First-principles data

Q: What does r2SCAN+rVV10 give for KNa(HNO3)4(NO3)2 in P1?
A: The hole polaron level above the VBM is 2.89 eV and the energy gain upon hole self-trapping is 1.53 eV.

Q: What does r2SCAN+rVV10 give for cryolite-type ScNa₃Cl₆?
A: The hole polaron level above the VBM is 2.84 eV and the energy gain upon hole self-trapping is 1.02 eV.

Task: estimate the r²SCAN result for BaC₂O₂N₂ in R-3c.
Answer: hole polaron level above the VBM 2.20 eV and energy gain upon hole self-trapping 0.91 eV

Task: estimate the r²SCAN result for BaBr₂O₆ in C2/c.
Answer: hole polaron level above the VBM 2.53 eV, energy gain upon hole self-trapping 0.87 eV and depth of the self-trapped hole level on O 2.53 eV